TiFeRh4Zn2 in #123
functional: r²SCAN + SOC
magnetic anisotropy constant: -0.51 MJ/m³
magnetic anisotropy energy: -0.34 meV per magnetic atom
spin magnetisation: 0.47 T

Hf2Co2In in #71
functional: r²SCAN + SOC
magnetic anisotropy constant: 0.98 MJ/m³
magnetic anisotropy energy: 0.26 meV per magnetic atom
magnetic anisotropy field: 12 T
magnetic hardness parameter: 5.32
bound on the energy product: 9 kJ/m³
spin magnetisation: 0.21 T

Fe3Ni3Ir2 in #71
functional: r²SCAN + SOC
magnetic anisotropy constant: 5.84 MJ/m³
magnetic anisotropy energy: 0.59 meV per magnetic atom

Ti2MnSi2 in #71
functional: r²SCAN + SOC
magnetic anisotropy constant: 0.083 MJ/m³
magnetic anisotropy energy: 0.037 meV per magnetic atom

L21 Ir2MnAl
functional: r²SCAN + SOC
magnetic anisotropy constant: 4.92 MJ/m³
magnetic anisotropy energy: 1.7 meV per magnetic atom

Mg2VPd9 in #123
functional: r²SCAN + SOC
magnetic anisotropy constant: -0.032 MJ/m³
magnetic anisotropy energy: -0.036 meV per magnetic atom

SrPbMn2Cl8 in I-4m2
functional: r²SCAN + SOC
magnetic anisotropy constant: -0.13 MJ/m³

Nb3Cr2Mn7 in #166
functional: r²SCAN + SOC
magnetic anisotropy constant: -1.33 MJ/m³
magnetic anisotropy energy: -0.16 meV per magnetic atom
spin magnetisation: 0.57 T

Cr2CoIr5 in #38
functional: r²SCAN + SOC
magnetic anisotropy constant: 3.86 MJ/m³
magnetic anisotropy energy: 0.86 meV per magnetic atom
spin magnetisation: 0.09 T

WFe2Ni in #119
functional: r²SCAN + SOC
magnetic anisotropy constant: 3.98 MJ/m³
magnetic anisotropy energy: 0.60 meV per magnetic atom
magnetic anisotropy field: 13 T
magnetic hardness parameter: 2.80
bound on the energy product: 127 kJ/m³
spin magnetisation: 0.80 T

LiScVCl6 in #163
functional: r²SCAN + SOC
magnetic anisotropy constant: 0.011 MJ/m³
magnetic anisotropy energy: 0.014 meV per magnetic atom
spin magnetisation: 0.18 T

MnPt2Au in #123
functional: r²SCAN + SOC
magnetic anisotropy constant: 3.82 MJ/m³
magnetic anisotropy energy: 1.5 meV per magnetic atom
magnetic anisotropy field: 11 T
magnetic hardness parameter: 2.58
bound on the energy product: 143 kJ/m³
spin magnetisation: 0.85 T

ScCr2Te4 in #12
functional: r²SCAN + SOC
magnetic anisotropy constant: 0.71 MJ/m³
magnetic anisotropy energy: 0.41 meV per magnetic atom
magnetic anisotropy field: 4.0 T
magnetic hardness parameter: 2.13
bound on the energy product: 39 kJ/m³
spin magnetisation: 0.44 T

NiRh2Pt in P4mm
functional: r²SCAN + SOC
magnetic anisotropy constant: 3.17 MJ/m³

Mn2GaC in #160
functional: r²SCAN + SOC
magnetic anisotropy constant: -0.66 MJ/m³
magnetic anisotropy energy: -0.093 meV per magnetic atom

CrNi6Ag in #123
functional: r²SCAN + SOC
magnetic anisotropy constant: 0.18 MJ/m³
magnetic anisotropy field: 1.5 T
magnetic hardness parameter: 1.61
bound on the energy product: 18 kJ/m³
spin magnetisation: 0.30 T

9R-BaRuO3 in R-3m
functional: r²SCAN + SOC
magnetic anisotropy constant: -7.23 MJ/m³
magnetic anisotropy energy: -4.7 meV per magnetic atom

Ca2Mn2C2N in #12
functional: r²SCAN + SOC
magnetic anisotropy constant: 0.95 MJ/m³
magnetic anisotropy energy: 0.27 meV per magnetic atom

Na2Cu2CrSe4 in #12
functional: r²SCAN + SOC
magnetic anisotropy constant: 0.083 MJ/m³
magnetic anisotropy energy: 0.093 meV per magnetic atom
spin magnetisation: 0.18 T

Ni2PdPt2 in #12
functional: r²SCAN + SOC
magnetic anisotropy constant: 4.21 MJ/m³
magnetic anisotropy energy: 0.89 meV per magnetic atom
magnetic anisotropy field: 22 T
magnetic hardness parameter: 4.70
bound on the energy product: 48 kJ/m³
spin magnetisation: 0.49 T

La2FeAl in Cm
functional: r²SCAN + SOC
magnetic anisotropy constant: 0.46 MJ/m³
magnetic anisotropy energy: 0.32 meV per magnetic atom
spin magnetisation: 0.14 T

ScFeZn4 in #216
functional: r²SCAN + SOC
magnetic anisotropy constant: 0.43 MJ/m³
magnetic anisotropy energy: 0.24 meV per magnetic atom